{"compound": "tetragonal Zr3GeO8(001) covered by cubic TaN(100)", "method": "r2SCAN+rVV10", "d_min (film–substrate) [angstrom]": 2.03, "dipole potential step across the interface [eV]": -1.70}
{"compound": "chalcopyrite AgAlTe2(110) covered by cubic ThN(100)", "method": "r2SCAN+rVV10", "d_min (film–substrate) [angstrom]": 2.70, "dipole potential step across the interface [eV]": -1.71}
{"compound": "I-42d ZnSiAs2(110) on I4mm Pb2ZrTiO6(100) [perovskite (110)]", "method": "r2SCAN+rVV10", "d_min (film–substrate) [angstrom]": 1.65}
{"compound": "Fm-3m TiC(100) on P41212 SiO2(001)", "method": "r2SCAN+rVV10", "d_min (film–substrate) [angstrom]": 1.84}
{"compound": "benitoite-type BaTiSi3O9(0001) covered by cubic HfN(100)", "method": "r2SCAN+rVV10", "d_min (film–substrate) [angstrom]": 1.95, "dipole potential step across the interface [eV]": -2.29}
{"compound": "cubic SrTiO3(100) covered by hexagonal WN(10-12)", "method": "r2SCAN+rVV10", "d_min (film–substrate) [angstrom]": 1.95, "dipole potential step across the interface [eV]": 0.347}
{"compound": "cubic CdTe(111)A covered by cubic SiC2N4(111), fit 4", "method": "r2SCAN+rVV10", "d_min (film–substrate) [angstrom]": 2.10, "dipole potential step across the interface [eV]": 0.380}
{"compound": "cubic Li2Te(111) covered by hexagonal Hf(0001)", "method": "r2SCAN+rVV10", "d_min (film–substrate) [angstrom]": 2.71, "dipole potential step across the interface [eV]": 2.50}
{"compound": "R-3m Bi(0001) on P-3m1 HfSe2(0001)", "method": "r2SCAN+rVV10", "d_min (film–substrate) [angstrom]": 3.50, "dipole potential step across the interface [eV]": -1.24}
{"compound": "rhombohedral TlBiS2(0001) covered by hexagonal Zr5Si3(0001)", "method": "r2SCAN+rVV10", "d_min (film–substrate) [angstrom]": 2.47}
{"compound": "c-BN(111)A covered by trigonal Ti3O(0001), fit 2", "method": "r2SCAN+rVV10", "d_min (film–substrate) [angstrom]": 1.87}
{"compound": "tetragonal PbTiO3(100) covered by cubic CoSi2(111)", "method": "r2SCAN+rVV10", "d_min (film–substrate) [angstrom]": 1.70, "dipole potential step across the interface [eV]": 1.58}
{"compound": "tetragonal AgGaS2(103) covered by hexagonal Cd(0001)", "method": "r2SCAN+rVV10", "d_min (film–substrate) [angstrom]": 2.52, "dipole potential step across the interface [eV]": -2.01}
{"compound": "hexagonal CaP(10-10) covered by fcc Pt(110)", "method": "r2SCAN+rVV10", "d_min (film–substrate) [angstrom]": 2.29, "dipole potential step across the interface [eV]": 2.50}
{"compound": "orthorhombic K2PtS2(011) covered by monoclinic CuAl(11-2)", "method": "r2SCAN+rVV10", "d_min (film–substrate) [angstrom]": 2.28, "dipole potential step across the interface [eV]": 2.36}
{"compound": "rock-salt MgO(100) covered by hexagonal Nb2AlC(0001)", "method": "r2SCAN+rVV10", "d_min (film–substrate) [angstrom]": 2.56, "dipole potential step across the interface [eV]": 2.67}
{"compound": "rhombohedral LiCoO2(10-14) covered by B2 YAg(100)", "method": "r2SCAN+rVV10", "d_min (film–substrate) [angstrom]": 2.17, "dipole potential step across the interface [eV]": 0.05}
{"compound": "tetragonal BaTiO3(100) covered by cubic RuAl(110)", "method": "r2SCAN+rVV10", "d_min (film–substrate) [angstrom]": 1.92, "dipole potential step across the interface [eV]": 0.23}
{"compound": "tetragonal TaP(001) covered by tetragonal TiAl(101), fit 3", "method": "r2SCAN+rVV10", "d_min (film–substrate) [angstrom]": 2.58, "ΔΦ (TiAl relative to TaP) [eV]": -0.0621}
{"compound": "cubic SrO(100) covered by AlB2-type ThNi2(10-11)", "method": "r2SCAN+rVV10", "d_min (film–substrate) [angstrom]": 1.92, "dipole potential step across the interface [eV]": 2.41}
{"compound": "tetragonal BaWO4(001) covered by cubic SrTl(100)", "method": "r2SCAN+rVV10", "d_min (film–substrate) [angstrom]": 2.42, "dipole potential step across the interface [eV]": -0.733}
{"compound": "Fm-3m CoSi2(110) on Pnma NdGaO3(100)", "method": "r2SCAN+rVV10", "d_min (film–substrate) [angstrom]": 1.68, "dipole potential step across the interface [eV]": 0.318}
{"compound": "hexagonal Al5C3N(0001) covered by bcc Nb(110)", "method": "r2SCAN+rVV10", "d_min (film–substrate) [angstrom]": 2.40, "dipole potential step across the interface [eV]": 1.40}
{"compound": "trigonal BaMg2As2(0001) covered by L12 NbRh3(110)", "method": "r2SCAN+rVV10", "d_min (film–substrate) [angstrom]": 2.43, "dipole potential step across the interface [eV]": 1.04}
{"compound": "trigonal Ho2O2Se(0001) covered by α2-Ti3Al(0001), fit 2", "method": "r2SCAN+rVV10", "d_min (film–substrate) [angstrom]": 1.98, "dipole potential step across the interface [eV]": 1.91}
{"compound": "rhombohedral ScAlCO(10-11) covered by cubic VN(100)", "method": "r2SCAN+rVV10", "d_min (film–substrate) [angstrom]": 1.83, "dipole potential step across the interface [eV]": 1.35}
{"compound": "I-42d SiO2(101) on R-3c TeO3(10-11)", "method": "r2SCAN+rVV10", "d_min (film–substrate) [angstrom]": 1.61}
{"compound": "L21 Co2FeAl(100) covered by tetragonal Cr5B3(001)", "method": "r2SCAN+rVV10", "d_min (film–substrate) [angstrom]": 2.38, "ΔΦ (Cr5B3 relative to Co2FeAl) [eV]": 0.253}
{"compound": "I41md NbP(001) on P42/mnm CrO2(100)", "method": "r2SCAN+rVV10", "d_min (film–substrate) [angstrom]": 1.90}
{"compound": "cubic GaAs(110) covered by hexagonal NiAs(10-10)", "method": "r2SCAN+rVV10", "d_min (film–substrate) [angstrom]": 2.41, "dipole potential step across the interface [eV]": 0.29}
{"compound": "cubic PbTe(100) covered by δ-NbN(100), fit 2", "method": "r2SCAN+rVV10", "d_min (film–substrate) [angstrom]": 2.77, "dipole potential step across the interface [eV]": -0.569}
{"compound": "rhombohedral AgScO2(0001) covered by orthorhombic Si2N2O(100)", "method": "r2SCAN+rVV10", "d_min (film–substrate) [angstrom]": 2.11}